First-principles data

[r2SCAN+rVV10] FrAmTe₄ (francium americium telluride) [P4/nbm, no. 125]: magnitude of m_s(Am) with SOC = 6.14 Bohr magnetons
[r²SCAN] NaNiPuSe₃ (sodium nickel plutonium selenide) [Cmcm, no. 63]: magnitude of m_s(Ni) with SOC = 1.07 Bohr magnetons, magnitude of m_s(Pu) with SOC = 4.26 Bohr magnetons
[r2SCAN+U] Ba₃Mn₂IrO₉ (barium manganese iridium oxide) [R-3m, no. 166]: magnitude of m_s(Mn) with SOC = 2.62 Bohr magnetons
[r²SCAN] HfTi2Ag [P4/mmm]: magnitude of m_s(Ti) with SOC = 0.64 Bohr magnetons
[r2SCAN+rVV10] Na₃La₃PaS₈ (sodium lanthanum protactinium sulfide) [R-3m, no. 166]: magnitude of m_s(Pa) with SOC = 0.80 Bohr magnetons, net spin moment with SOC = 0.93 μB per formula unit
[r2SCAN+U] CaMn₂Cm₂Ti₂O₁₂ [P1, no. 1]: magnitude of m_s(Mn) with SOC = 2.53 Bohr magnetons, magnitude of the Cm spin magnetic moment with spin-orbit coupling = 6.22 Bohr magnetons
[r²SCAN] intermetallic Ta₂CrMn [Fm-3m, no. 225]: magnitude of m_s(Ta) with SOC = 0.19 Bohr magnetons, magnitude of m_s(Cr) with SOC = 0.70 Bohr magnetons, magnitude of m_s(Mn) with SOC = 0.59 Bohr magnetons, net spin moment with SOC = 0.74 μB per formula unit
[r²SCAN] Cm₂SnS₅ [Pbam, no. 55]: magnitude of the Cm spin magnetic moment with spin-orbit coupling = 6.53 Bohr magnetons
[r2SCAN+rVV10] Rb₃Y₂US₆ (rubidium yttrium uranium sulfide) [C2/m, no. 12]: magnitude of m_s(U) with SOC = 2.45 Bohr magnetons, net spin moment with SOC = 2.88 μB per formula unit
[r²SCAN] intermetallic WFe₄Rh [F-43m, no. 216]: magnitude of m_s(W) with SOC = 0.78 Bohr magnetons, magnitude of m_s(Fe) with SOC = 2.50 Bohr magnetons, magnitude of m_s(Rh) with SOC = 0.46 Bohr magnetons, net spin moment with SOC = 9.12 μB per formula unit
[r2SCAN+rVV10] Am3SbTe2 [Immm]: magnitude of m_s(Am) with SOC = 6.26 Bohr magnetons, magnitude of m_s(Sb) with SOC = 0.17 Bohr magnetons, net spin moment with SOC = 19.58 μB per formula unit
[r²SCAN] Cs₂PtNpO₆ (cesium platinum neptunium oxide) [I4/mmm, no. 139]: magnitude of m_s(Pt) with SOC = 0.50 Bohr magnetons, magnitude of m_s(Np) with SOC = 0.79 Bohr magnetons
[r²SCAN] Mn₄SnSe₈ (manganese tin selenide) [R-3m, no. 166]: magnitude of m_s(Se) with SOC = 0.15 Bohr magnetons, net spin moment with SOC = 14.05 μB per formula unit
[r²SCAN] intermetallic GdPb₃ [Pm-3m, no. 221]: magnitude of m_s(Gd) with SOC = 7.16 Bohr magnetons
[r²SCAN] RbRa₂IrO₆ (rubidium radium iridium oxide) [P2₁/c, no. 14]: magnitude of m_s(Ir) with SOC = 0.69 Bohr magnetons
[r²SCAN] intermetallic FeIr₂Pt [P2/m, no. 10]: magnitude of m_s(Fe) with SOC = 3.33 Bohr magnetons
[r2SCAN+rVV10] Rb₂CrNpSe₄ (rubidium chromium neptunium selenide) [P2/m, no. 10]: magnitude of m_s(Cr) with SOC = 3.24 Bohr magnetons, magnitude of m_s(Np) with SOC = 3.42 Bohr magnetons, net spin moment with SOC = 6.87 μB per formula unit
[r2SCAN+rVV10] Ce₄B₄I₅ [C2/m, no. 12]: magnitude of m_s(Ce) with SOC = 0.96 Bohr magnetons
[r²SCAN] Tl₂CrTi₂S₆ (thallium chromium titanium sulfide) [P-1, no. 2]: magnitude of m_s(Cr) with SOC = 2.71 Bohr magnetons, magnitude of m_s(Ti) with SOC = 0.37 Bohr magnetons
[r²SCAN] Sr₂OsO₅ (strontium osmium oxide) [Pnma, no. 62]: magnitude of m_s(Os) with SOC = 0.65 Bohr magnetons
[r2SCAN+U] Rb₂NaNpCl₆ (rubidium sodium neptunium chloride) [P2₁/c, no. 14]: magnitude of m_s(Np) with SOC = 3.57 Bohr magnetons, net spin moment with SOC = 3.88 μB per formula unit
[r²SCAN] intermetallic Sc₉HfAl₂ [P4/mmm, no. 123]: magnitude of m_s(Hf) with SOC = 0.20 Bohr magnetons
[r²SCAN] intermetallic La₃Co₄Sn₄ [I-43m, no. 217]: magnitude of m_s(Co) with SOC = 1.46 Bohr magnetons
[r²SCAN] intermetallic MnZnSn₄ [I4/mcm, no. 140]: magnitude of m_s(Mn) with SOC = 3.63 Bohr magnetons